Calculated properties

Calculations on BiVO$_{3}$ (P2$_{1}$/c, #14) with r²SCAN+U (remark: without LO-TO splitting) yield a maximum zone-center phonon frequency (no LO-TO splitting) of 631 1/cm.
Calculations on C$_{18}$H$_{20}$Ag$_{2}$N$_{4}$O$_{6}$S$_{2}$ (P-1, #2) with DFT-HSE06 yield a calculated smallest direct gap of 3.65 eV and a calculated E$_{gap}$ with SO coupling of 3.63 eV.